Within r²SCAN+rVV10, SnInZnSe4 in #74 is found to have a shortest Zn–Se bond length of 2.46 Å, a shortest In–Se bond length of 2.75 Å and a shortest Sn–Se bond length of 2.80 Å. Cd3Tl2Te4 in #72 was studied in r²SCAN, where its crystal density equals 6.63 g/cc, its E_compound − E_competing phases equals 64 meV atom⁻¹ and its cohesive energy equals 2.26 eV per atom. Within r²SCAN+rVV10, C6H8Cl2N2O2Zn in #7 is found to have a Zn-site Vzz of 3.24 ×10²¹ V/m², an EFG asymmetry parameter η at the Zn site of 0.40, a magnitude of CQ(Zn) of 9.57 MHz and a highest Zn NQR frequency of 2.79 MHz. NbOI2 in #5 was studied in r²SCAN+rVV10 shifted to the HSE06 gap, where its zero-frequency electronic refractive index equals 2.62, its ε∞ equals 6.86, its refractive index n (λ = 589 nm) equals 3.00, its birefringence Δn at long wavelengths equals 0.387, its birefringence at 589 nm equals 0.560 and its direct absorption onset at α = 1 μm⁻¹ equals 1.94 eV. Cu3La in #166 was studied in r²SCAN, where its elastic shear modulus equals 27 GPa and its elastic modulus (E) equals 74 GPa. YCaNO in #123 was studied in LDA, where its cell volume per atom equals 14 Å^3/atom. Substitutional C on the Bi site in Bi2ZnBa2 in #72 was studied in HSE06, where its charge-state transition level (+/-) referenced to the VBM equals 0.18 eV and its charge-state transition level (+/-) under the CBM equals 0.37 eV. Within GW (G0W0 from r²SCAN), Al5C3N in P63mc is found to have a theoretical minimum direct band gap of 2.78 eV, a renormalisation factor Z at the valence-band maximum of 0.78 and a Z_CBM of 0.81.